Simulation summary

According to r²SCAN+rVV10, Ru<sub>3</sub>Sn<sub>7</sub> (Im-3m) has a unit cell volume (40 atoms) of 820.4 Å³. According to DFT (PBEsol), SrAg5 (F-43m) has a unit cell volume of 481.3 Å³ and a number of atoms in the cell of 24.